First-principles data

C₆H₆N₄O₂ in P-1, at 4 GPa
functional: DFT (LDA)
remark: doubtful
hole effective mass (harmonic mean over directions): 4.705 m_e

CdZn₇Te₈ in P3m1
functional: DFT-r2SCAN
hole effective mass (harmonic mean over directions): 0.377 m_e

C₄H₅N₃O₅ in P-1, at 1 GPa
functional: DFT-r2SCAN
remark: doubtful
hole effective mass (harmonic mean over directions): 3.108 m_e

BaNbSbO₆ in P312
functional: DFT-r2SCAN
hole effective mass (harmonic mean over directions): 1.994 m_e
median energy of optical excitations: 8.744 eV